DFT results

With r2SCAN+rVV10, we obtain for NiV₂Se₄ in P3̄m1 a bulk modulus of 48 GPa.
With r²SCAN, we obtain for LiCaZn2Ge2 in P-3m1 a bulk modulus of 58 GPa.
Calculations on Ti₂CdCl₄ in C2/m (fixed Ti₂CdBr₄ cell) with PET-OMat-S (machine-learned potential) (remark: doubtful: it relaxed to a cell whose proportions differ from the given one's by over 8%) yield a bulk modulus of 4 GPa.
With MACE-MPA-0 (machine-learned potential), we obtain for Co₂CuAl in P4/mmm a bulk modulus of 157 GPa.
Calculations on WNiP8 in P-31c with r²SCAN yield a bulk modulus of 153 GPa.
With DFT-LDA, we obtain for CuIn3Sb2S2 in P-4m2 a bulk modulus of 58 GPa.
Calculations on La₄CBiSb in Cmcm with r2SCAN+rVV10 yield a bulk modulus of 57 GPa.
With r²SCAN, we obtain for Ti₂NbAl in Pm a bulk modulus of 131 GPa.
With r²SCAN, we obtain for Nb₂VC₂ in C2/m a bulk modulus of 235 GPa.
With GGA-PBEsol, we obtain for LuZrGe₄ in Pm (remark: doubtful: it relaxed to a cell whose proportions differ from the given one's by over 8%) a bulk modulus of 100 GPa.
Calculations on Y₃AuAg₂ in P3̄m1 with PET-OMAD-S (machine-learned potential) yield a bulk modulus of 75 GPa.
Calculations on Cs2NaGdCl6 in Fm-3m with r²SCAN yield a bulk modulus of 21 GPa.